K2MnSe2 (Ibam) / HSE06 / calculated minimum direct energy gap: 3.33 eV / calculated SOC-corrected band gap: 3.17 eV
dicalcium manganate (I41/acd) / r2SCAN+U shifted to the HSE06 gap / ordinary index no at 589 nm (E ⊥ c): 2.34 / nc(589 nm): 2.31
Th3Si2 (P4/mbm) / optB86b-vdW / net magnetization: 0.00 μB/atom
magnesite (magnesium carbonate), Al substitutional on Mg (Al_{Mg}) / r2SCAN with HSE06 band edges (remark: further charges may be stable) / ZPL (h⁺ capture at q = 0): 6.34 eV / reorganization energy for hole capture by the q = 0 defect: 0.53 eV / average phonon energy for hole capture in charge state 0: 107 meV / lower bound on the HR factor for hole capture at charge 0: 4.9 / classical barrier ΔEb for non-radiative hole capture in the 0 charge state: 16.02 eV / vertical emission energy for radiative hole capture by the 0 state: 5.82 eV
SrMgSb2 (I4/mmm) / r2SCAN+rVV10 / EFG tensor eigenvalue Vzz for Sr: 0.68 ×10²¹ V/m² / electric field gradient asymmetry η at the strontium nucleus: 0.00 / unsigned quadrupole coupling constant (QCC) of Sr: 5.02 MHz / highest ν_NQR(Sr): 0.837 MHz / EFG tensor eigenvalue Vzz for Mg: 0.03 ×10²¹ V/m²
tetragonal hafnia, (100) plane strained biaxially by -1.2% / revTPSS / total energy per atom referenced to zero strain: 3.417 meV/atom / mean in-plane stress (negative in compression): -4.006 GPa
AcAs (Fm-3m) / r2SCAN+rVV10 / ΔHf: -1.78 eV atom⁻¹
Ca3N2 (R-3c) / r2SCAN+SOC (remark: The undoped crystal's own electrons and holes change the coefficient by 10 μV/K or more up to 10¹⁸ per cm³ at 900 K, and the second set's often at heavier doping and lower temperature too. Those values hang on the gap, and on giving electrons and holes the same relaxation time. r2SCAN usually makes a gap too narrow. HSE06 gives these bands a gap of 1.72 eV) / intrinsic carrier density at 900 K: 1.1e+17 cm^-3
Y2AuGe (Amm2) / PBEsol / cell volume per atom: 23.0 Å³ per atom
Nb2GaAl3 (R-3m), under 9 GPa / HSE06 (remark: without LO-TO splitting) / highest optical phonon frequency at Γ: 582 cm⁻¹
AuInSe2 (I-42m) / r2SCAN+rVV10 / average QTAIM atomic volume of Au: 27.9 Å^3 / average QTAIM atomic volume of In: 19.2 Å^3 / average QTAIM atomic volume of Se: 31.9 Å^3
chalcopyrite silver indium selenide / DD-RSH-CAM with spin-orbit coupling / calculated band-gap energy: 1.23 eV; vs expt.: band gap = 1.24 eV (chalcopyrite, 300 K)
Zr0.6Zn0.4O1.6/GaN / r2SCAN with hybrid band edges (remark: a learned potential made the glass) / hole barrier from GaN into Zr0.6Zn0.4O1.6: 0.872 eV
Lu15ScO24 (C2) / r²SCAN / EFG tensor eigenvalue Vzz for Sc: -2.10 ×10²¹ V/m² / electric field gradient asymmetry η at the scandium nucleus: 0.35 / unsigned quadrupole coupling constant (QCC) of Sc: 11.2 MHz / highest ν_NQR(Sc): 2.37 MHz
In4CuO7 (C2/m) / PET-OMat-S (machine-learned potential) / cell volume per atom: 14.3 Å³ per atom
amorphous As28Sb8Te40Se24 / r2SCAN+rVV10 (remark: a learned potential made the glass; this method failed its lab check; its conductivities tend to be low) / κAF at 600 K: 0.138 W/m-K